As3 Ge3 Rb1 (Pnma) was studied in r2SCAN meta-GGA, where its electronic contribution to the dielectric constant from r2SCAN equals 9.02.

La1 Nb7 O12 (P21/c) was studied in r2SCAN meta-GGA, where its electronic contribution to the dielectric constant from r2SCAN equals 9.78.